Computed values

cubic LiMgCuSn [No. 216], (111) facet by DFT-r2SCAN -> γ_surf 0.46 J m-2
MoCoP [Pnma], (100) surface, ending in Mo over Co by DFT-r2SCAN -> γ_surf 2.68 J m-2
orthorhombic MnVSb2O8 [No. 65], (010) facet, t_film = 9.8 Å by DFT-HSE06 (remark: doubtful: it includes the strain energy of another functional's geometry) -> γ_surf 0.42 J m-2
monoclinic Ta4Pd3Te16 [No. 12], (201) facet by r2SCAN+rVV10 -> γ_surf 0.20 J m-2
triclinic CoSb2S2O4F12 [No. 2], (010) facet, top layer F, then F and S by r2SCAN+U+rVV10 -> γ_surf 0.15 J m-2
orthorhombic ScSbS3 [No. 62], (001) facet by DFT-r2SCAN -> γ_surf 0.45 J m-2
hexagonal BaAlGe [No. 187], (0001) facet by DFT-r2SCAN -> γ_surf 0.81 J m-2
orthorhombic La3In2 [No. 71], (010) facet, t_film = 11.1 Å by DFT-HSE06 (remark: doubtful: it includes the strain energy of another functional's geometry) -> γ_surf 0.99 J m-2
Ag4Ta7VF48 [P1], (102) surface by r2SCAN+D4 -> γ_surf 0.17 J m-2
orthorhombic YAgSe2 [No. 19], (001) facet, top layer Se, then YAg, Se and Se by DFT-r2SCAN -> γ_surf 0.53 J m-2
tetragonal Sr5Mg4Zn [No. 123], (101) facet, t_film = 8.0 Å by DFT-PBEsol -> γ_surf 0.58 J m-2
monoclinic Sr7PtGa16Te16Se16 [No. 3], (001) facet by DFT-r2SCAN -> γ_surf 0.38 J m-2
tetragonal Ba2O [No. 129], (100) facet, t_film = 12.6 Å by DFT-r2SCAN -> γ_surf 0.30 J m-2
monoclinic C18H10O3NSF5 [No. 4], (10-2) facet by r2SCAN+rVV10 -> γ_surf 0.13 J m-2
AgNiO3 [Cmmm], (010) surface by DFT-r2SCAN -> γ_surf 1.38 J m-2
monoclinic SiBCNH3Cl5 [No. 11], (011) facet by DFT-r2SCAN -> γ_surf 0.03 J m-2
monoclinic LaAu2Al3 [No. 12], (11-3) facet by DFT-r2SCAN -> γ_surf 1.06 J m-2
rhombohedral BaCa6 [No. 148], (10-10) facet, t_film = 9.5 Å by optB86b-vdW (remark: doubtful: it includes the strain energy of another functional's geometry) -> γ_surf 0.56 J m-2
hexagonal Nb2PtGa3 [No. 194], (10-10) facet, t_film = 4.5 Å by DFT-HSE06 (remark: doubtful: it includes the strain energy of another functional's geometry) -> γ_surf 1.87 J m-2
monoclinic Ca2Ir2Si [No. 15], (110) facet, top layer Ca, then Ir by DFT-r2SCAN -> γ_surf 1.27 J m-2
tetragonal Hg4BeSe5 [No. 82], (100) facet by r2SCAN+rVV10 -> γ_surf 0.33 J m-2
ZnSnSb2 [I-42d], (110) surface, ending in Sb over ZnSn by r2SCAN+rVV10 -> γ_surf 0.66 J m-2
triclinic calcium arsenate fluoride apatite, (001) facet, top layer CaF, then As by DFT-r2SCAN -> γ_surf 1.69 J m-2
orthorhombic Mg2OSe [No. 59], (001) facet by DFT-r2SCAN -> γ_surf 0.47 J m-2